Calculated properties

Q: What does rVV10 give for VN2F4 (P-1, triclinic) (remark: doubtful)?
A: The unit cell volume (Z = 1) is 107.1 Å³ and the volume per atom is 15.30 Å³.

Task: estimate the r2SCAN result for SrMn2Sb2 (P-3m1, trigonal) (remark: not the ground state; doubtful: it relaxed to a cell whose proportions differ from the given one's by over 8%).
Answer: unit cell volume (Z = 1) 145.9 Å³

Q: What does r2SCAN give for K2CoS3 (C2/m)?
A: The unit cell volume (24 atoms) is 641.8 Å³.

Q: What does MACE-MPA-0 (machine-learned potential) give for Nb2NiSi2 (C2/m, monoclinic)?
A: The unit cell volume (10 atoms) is 142.0 Å³.

Q: What does MACE-MPA-0 (machine-learned potential) give for Rb2ScO6Cl (Fm-3m, cubic)?
A: The unit cell volume is 513.9 Å³ and the number of formula units Z is 4.

Task: estimate the r2SCAN result for Ba3CaO4 (Amm2, orthorhombic).
Answer: unit cell volume 321.1 Å³ and number of formula units Z 2

Q: What does r²SCANh give for Zn3Be9PoSe11 (P3m1, trigonal)?
A: The unit cell volume (Z = 1) is 458.4 Å³.

Task: estimate the PET-OMat-S (machine-learned potential) result for W3Ag (Pm-3m, cubic).
Answer: unit cell volume (Z = 1) 64.72 Å³

Q: What does PET-OMat-S (machine-learned potential) give for W3Mo5N8 (Pm, monoclinic)?
A: The unit cell volume is 162.4 Å³, the number of formula units Z is 1 and the volume per atom is 10.15 Å³.

Q: What does LAK give for InAlN2 (P4/mmm, tetragonal)?
A: The unit cell volume is 43.73 Å³ and the number of formula units Z is 1.

Q: What does PBEsol give for NiBi2 (C2/m, monoclinic)?
A: The unit cell volume is 276.2 Å³, the number of atoms in the cell is 12 and the volume per atom is 23.02 Å³.

Q: What does r2SCAN give for K3Fe4S6 (C2/m, monoclinic)?
A: The unit cell volume is 585.8 Å³ and the number of atoms in the cell is 26.

Task: estimate the SevenNet-l3i5 (machine-learned potential) result for B19 TiPd (Pmma, orthorhombic).
Answer: unit cell volume 63.22 Å³ and number of formula units Z 2

Task: estimate the r2SCAN result for V4Pd5 (Immm, orthorhombic).
Answer: unit cell volume (Z = 2) 261.9 Å³ and volume per atom 14.55 Å³

Task: estimate the r2SCAN result for Cu3Nb2O8 (P-1).
Answer: unit cell volume (13 atoms) 149.8 Å³

Q: What does r2SCAN give for CaThV2O8 (I-4m2, tetragonal)?
A: The unit cell volume is 340.6 Å³ and the number of atoms in the cell is 24.

Task: estimate the r²SCAN+rVV10 result for BaSrPdAg (F-43m, cubic).
Answer: unit cell volume 457.8 Å³ and number of atoms in the cell 16

Task: estimate the PBEsol result for ScAgHg2 (Fm-3m, cubic).
Answer: unit cell volume (Z = 4) 308.0 Å³ and volume per atom 19.25 Å³

Task: estimate the r²SCAN+U result for copper(I) chromite (C2/m, monoclinic).
Answer: unit cell volume (Z = 2) 87.20 Å³

Task: estimate the PET-OMat-S (machine-learned potential) result for YRhZn4 (F-43m, cubic).
Answer: unit cell volume 382.4 Å³ and number of formula units Z 4

Q: What does r2SCAN give for MoPO4 (Cmcm, orthorhombic)?
A: The unit cell volume (Z = 4) is 277.7 Å³.

Q: What does PW91 give for SnGe (P63mc, hexagonal)?
A: The unit cell volume is 119.0 Å³ and the number of atoms in the cell is 4.

Task: estimate the r2SCAN result for Y6AgSi2S14 (P1, triclinic).
Answer: unit cell volume 480.2 Å³ and number of formula units Z 1

Task: estimate the LDA result for Sr2HfPbO6 (R3, rhombohedral).
Answer: unit cell volume (hexagonal axes, Z = 3) 410.9 Å³